Simulation summary

A neutral Rb vacancy in RbGeF2Cl (P21/m) (40-atom cell) was studied in r2SCAN (remark: doubtful), where its largest shift of a host atom equals 0.665 Å.
A neutral Li interstitial defect in WScF6 (Fm-3m) (32-atom cell) was studied in r2SCAN, where its largest shift of a host atom equals 0.131 Å.
Within HSE06, a neutral missing S atom (site 4 of 4) in VCsP2S7 (C2) (33-atom cell) is found to have a largest shift of a host atom of 0.420 Å.
Within r2SCAN, a neutral native Mn interstitial in Mn3Rb2Se4 (Ibam) (36-atom cell) (remark: not the ground state) is found to have a largest shift of a host atom of 0.178 Å.
Within PBEsol, a neutral native Ga interstitial in Sn2GaIn9 (P4/mmm) (24-atom cell) (remark: doubtful: a label or description may not fit the structure that was computed) is found to have a largest shift of a host atom of 3.559 Å.